| Formula | Space group | Theory | Result |
|---|---|---|---|
| SrCu2Cl6 | P-1, No. 2 | r2SCAN+rVV10 | cell volume V 225.7 Å³; number of atoms in the cell 9; volume per atom 25.08 Å³ |
| Mg2PtZn6 | C2/m, No. 12 | r2SCAN meta-GGA | cell volume V 285.3 Å³; number of atoms in the cell 18 |
| RuCo | Cmmm, No. 65 | MACE-MPA-0 (machine-learned potential) | cell volume V (Z = 2) 51.99 Å³; volume per atom 13.00 Å³ |
| silicon | - | DFT (PBEsol) | cell volume V 161.0 Å³; number of atoms in the cell 8 |